At the DD-RSH-CAM level, Li$_{10}$Zn$_4$O$_9$ (space group P4$_2$/nmc) (+1% biaxial strain in the (001) plane) shows a calculated direct band gap of 6.095 eV.
At the r2SCAN+U and HSE06 level, TaVO$_4$ (space group C2/m) shows a static dielectric constant ε$_0$ of 14.3.
At the r2SCAN+rVV10 level, In$_{0.91}$Mg$_{0.09}$O$_{1.455}$ glass (remark: a learned potential made the glass) shows a mass density (ρ) of 6.70 g/cm3.
According to WC, T′-phase La$_2$CuO$_4$ has a DOS near E$_F$ (about ±0.2 eV) of 0.136 states/eV per atom.
At the r2SCAN+U level, NiGaCrO4 (space group Imma) shows a net magnetization of 0.00 μB/atom.
According to r2SCAN, the (010) facet of CaTi$_2$N$_3$ (space group Immm) (8.3 Å film) has a vacuum work function of 2.74 eV.
According to r2SCAN, Cu$_2$Au$_6$Ge (space group C2/m) has an incompressibility of 134 GPa.
At the r2SCAN with spin–orbit coupling level, CuNbO3 (space group C2/m) (remark: The undoped crystal's own electrons and holes change the coefficient by 10 μV/K or more up to 10¹⁹ per cm³ at 900 K, and the second set's often at heavier doping and lower temperature too. Those values, of which some even have their sign reversed, hang on the gap, and on giving electrons and holes the same relaxation time. r2SCAN usually makes a gap too narrow. HSE06 gives these bands a gap of 2.19 eV; The holes are so heavy that they may hop rather than move in bands, which the calculation assumes) shows a Seebeck coefficient S of the undoped material at 600 K of -668 μV K⁻¹ and a Seebeck coefficient S of the undoped material at 900 K of -428 μV K⁻¹.
According to HSE06, ZnIn2GeN4 (space group I-42m) has a calculated bandgap energy of 1.54 eV.
At the rev-vdW-DF2 level, ZrSeHBr (space group R3m) shows a formation energy from the elements of -1.28 eV per atom.
At the SevenNet-l3i5 (machine-learned potential) level, Rh$_5$Co (space group P$\bar{3}$m1) shows an atomic volume of 13.8 A^3/atom.
According to GFN1-xTB (tight binding), a neutral O interstitial in WSi4C5 (space group R3m) (40-atom cell) has a DOS near E$_F$ (about ±0.4 eV) of 0.143 states/eV per atom.
At the HSE06 level, a tellurium-for-zirconium substitution in Zr$_{0.3333}$O$_{0.6667}$ glass (remark: this method missed its lab check; a learned potential made the glass) shows a standard deviation of the site distribution of vertical levels for the +2 to +1 transition, referenced to the valence band top of 0.23 eV, a standard deviation of the site distribution of vertical levels for the +1 to +2 transition, referenced to the valence band top of 0.25 eV, a standard deviation of the site distribution of vertical levels for the +1 to 0 transition, referenced to the valence band top of 0.21 eV, a standard deviation of the site distribution of vertical levels for the 0 to +1 transition, referenced to the valence band top of 0.20 eV and a standard deviation of the site distribution of vertical levels for the -1 to 0 transition, referenced to the valence band top of 0.31 eV.
According to MACE-MPA-0 (machine-learned potential), KHSe (space group R3m) has an elastic stiffness c44 of 9.08 GPa, a Hill-averaged Poisson ratio of 0.335, an isotropic aggregate V$_P$ of 3.189 km s⁻¹, a transverse wave speed c$_T$ in a polycrystalline solid of 1.587 km s⁻¹ and a Debye temperature from elastic constants of 179.5 K.
At the r2SCAN level, V$_3$CrB$_4$ (space group Pmm2) (remark: metallic, and in good metals electrons carry most of the heat) shows a Pugh's ratio B/G of 1.20, a compressional wave velocity of 10.3 km s⁻¹, a speed of sound (transverse waves) of 6.48 km s⁻¹, a mean sound velocity v$_m$ of 7.14 km s⁻¹, a Θ$_D$ of 1030 K and a minimum lattice thermal conductivity κ$_{min}$ of 3.0 W/m·K.
According to r2SCAN+rVV10 with HSE06 band edges, a lithium-for-mercury substitution in ordered Hg$_{0.25}$Cd$_{0.75}$Te (space group I$\bar{4}$2m) (in the growth that favours it most) has a formation energy (E$_F$ = E$_g$/2) of 0.24 eV.
According to r2SCAN, ErAgPb (space group P$\bar{6}$2m) has a wavelength at the reflectance minimum of 660 nm and a reflectivity at the bottom of the spectral dip of 49 %.
At the r2SCAN+rVV10 level, C$_{13}$H$_{15}$F$_5$OZn (space group P$\bar{1}$) shows a Zn 3d PDOS per atom integrated over occupied states of 9.9, an occupied Zn 3d band center relative to the valence band maximum of -5.13 eV, a H 1s PDOS per atom integrated over occupied states of 0.8, an occupied H 1s band center relative to the valence band maximum of -4.74 eV, a C 2p PDOS per atom integrated over occupied states of 2.8 and an occupied C 2p band center relative to the valence band maximum of -4.41 eV.
At the r2SCAN+U level, KNa$_2$CoO$_4$ (space group I$\bar{4}$2m) shows a convex hull distance ΔE$_{hull}$ of 90 meV per atom and a calculated density of 2.97 g/cm3.
At the r2SCAN+rVV10 level, the (110) facet of Ag$_3$Hg$_2$In$_3$Te$_8$ (space group P$\bar{4}$) (top layer Ag$_2$In$_2$Te$_4$, then AgHg$_2$InTe$_4$, from the bulk band edges) shows a surface electron affinity of 4.83 eV.
According to MACE-MPA-0 (machine-learned potential), SrBiBS4 (space group C2/m) (-2.4% biaxial strain in the (100) plane) has an E(ε) − E(0) of 6.136 meV per atom and an average in-plane stress (tensile positive) of -1.799 GPa.
According to r2SCAN+U, Na$_2$CaNiF$_6$ (space group P2$_1$/c) has a m*$_{DOS}$ (electrons) of 20 mₑ, an effective density of states in the conduction band at 300 K of 2.3e+21 cm⁻³, an energy separation to the next conduction band of the same spin of 0.00 eV, an absolute energy difference between the majority- and minority-spin conduction band edges of 0.38 eV, a m$_h$* of 35 mₑ and a hole density-of-states effective mass of 21 mₑ.
According to r2SCAN, the (100) facet of PdSi$_2$ (space group Cmce) (top layer half a layer of Pd, then 2 Si) has a mean surface excess energy per unit area of 1.06 J/m^2 and an average isotropic surface stress (positive = tensile) of 2.2 N/m.
At the r2SCAN level, La$_3$Ag$_2$Zn$_2$ (space group Immm) (remark: metallic, and in good metals electrons carry most of the heat) shows a Pugh's ratio B/G of 2.71, a compressional wave velocity of 3.15 km s⁻¹, a speed of sound (transverse waves) of 1.57 km s⁻¹, a mean sound velocity v$_m$ of 1.76 km s⁻¹, a Θ$_D$ of 177 K and a minimum lattice thermal conductivity κ$_{min}$ of 0.40 W/m·K.